DFT results

At the r²SCAN+rVV10 level, Rb3AgSn2Cl9 (P-3m1) shows a ΔHf of -1.58 eV/atom.
At the r²SCAN+rVV10 level, CaC4N6 (Pnnm) shows a ΔHf of -0.10 eV/atom.
At the SG4 level, D019 AlZr3 shows a ΔHf of -0.30 eV/atom.
According to DFT (r2SCAN), fluorite-type LaH2 (Fm-3m) has a ΔHf of -0.74 eV/atom. Experimentally, it has a formation enthalpy of -48.3 kcal/mol (298 K).
At the vdW-DF3-opt2 level, KTa2RuTe3 (Pm) shows a ΔHf of -0.50 eV/atom.
At the DFT (r2SCAN) level, CaMg5Se6 (C2/m) shows a ΔHf of -1.59 eV/atom.
According to DFT (r2SCAN), Y5Fe2 (C2/c) has a ΔHf of 0.16 eV/atom.
At the r²SCAN+U level, Mg14CrVO16 (P4/mmm) shows a ΔHf of -2.88 eV/atom.
According to B3LYP, chalcopyrite LiInTe2 has a ΔHf of -0.85 eV/atom.
At the HSE06+D3 level, ZrI2 (P63/mmc) shows a ΔHf of -1.06 eV/atom. Experiment gives ZrI2 (phase not stated) a formation enthalpy of -259 kJ/mol, or -0.895 eV/atom (298 K).
According to DFT (r2SCAN), FeRuPt6 (C2/m) has a ΔHf of -0.12 eV/atom.
At the DFT (r2SCAN) level, CuFe2S3 (Cmc21) shows a ΔHf of -0.51 eV/atom.
According to PET-MAD-S 1.6 (machine-learned potential), Tl4CdHgSe4 (P2/m) has a ΔHf of -0.40 eV/atom.
At the DFT (r2SCAN) level, MgPtGa (I4mm) shows a ΔHf of -0.66 eV/atom.
At the DFT (r2SCAN) level, ZrFe3Si2 (C2/m) shows a ΔHf of -0.46 eV/atom.
At the r²SCAN+U level, VAsO4 (P21/c) shows a ΔHf of -1.85 eV/atom.
According to r²SCAN+U+rVV10, Tl2WCl6 (I4/mmm) has a ΔHf of -1.17 eV/atom.
According to vdW-DF-cx, PbZnS2 (Pmn21) (remark: doubtful: it includes the strain energy of another functional's geometry) has a ΔHf of -0.58 eV/atom.
At the r²SCAN+U level, Fe3Pa(BO3)4 (P1) shows a ΔHf of -2.49 eV/atom.
According to DFT (r2SCAN), Li17Zr9N17 (P3m1) has a ΔHf of -1.27 eV/atom.
At the DFT (r2SCAN) level, Y2IrPt3Al4 (P-4m2) shows a ΔHf of -1.17 eV/atom.
At the r²SCAN+rVV10 level, CaSn5Cl12 (C2/m) shows a ΔHf of -1.40 eV/atom.
According to r²SCAN+D3(BJ), C8H9NTe (P-1) has a ΔHf of -0.03 eV/atom.
According to DFT (r2SCAN), LaCu2Au4 (P212121) has a ΔHf of -0.44 eV/atom.